First-principles data

| formula | space group | method | cell volume [Å³] | number of atoms in the cell |
|---|---|---|---|---|
| HfMo | #227 | HISS | 288.6 | 16 |